Simulation summary

## Zn2SiO4-III in Pnma, interstitial H, in the growth that favours it most
r2SCAN with HSE06 band edges results
energy of defect formation with the Fermi level at the gap centre: 0.40 eV

## ordered ZnSe0.25S0.75 in R3m, fluorine incorporated on the selenium sublattice, in the growth that favours it most
r2SCAN with HSE06 band edges results
remark: further charges may be stable
energy of defect formation with the Fermi level at the gap centre: 0.82 eV

## 2H-copper scandium oxide in P63/mmc, scandium antisite on the copper site, in the growth that favours it most
r2SCAN with HSE06 band edges results
remark: further charges may be stable
energy of defect formation with the Fermi level at the gap centre: 5.23 eV

## AgO5PSn in C2/c, carbon incorporated on the oxygen sublattice, site 8f at 0.18 0.42 0.9, in equilibrium with the phases into which the crystal would decompose
r2SCAN with HSE06 band edges results
energy of defect formation with the Fermi level at the gap centre: 8.38 eV